Simulation summary

Cu2 In4 P1 Sb1 Se4 (C222, orthorhombic), in the Cu2In4SbPTe4 lattice by PET-OMat-S (machine-learned potential) (remark: without LO-TO splitting) => highest-frequency Γ mode without LO–TO splitting 238 cm⁻¹
HfZrS3Te (P3m1), +1.5% biaxial strain in the (0001) plane by optB86b-vdW => density of states within about 0.2 eV of the Fermi energy 0.232 states/eV per atom, energy difference ΔE with respect to the unstrained lattice 3.553 meV per atom, average in-plane normal stress (+ tensile, − compressive) 1.720 GPa